Formula	Method	Theoretical optical band gap (G0W0-BSE) [eV]	Energy of the lowest-lying direct excitonic state at the G₀W₀+BSE level [eV]	Theoretical exciton binding energy Eb accounted for in the optical band gap [eV]	experiment
spinel magnesium orthogermanate	G0W0 with the Bethe-Salpeter equation (from r²SCAN)	6.08	6.08	0.45	Mg2GeO4 (spinel, Fd-3m): optical gap 5.1 eV (film, spectroscopic ellipsometry)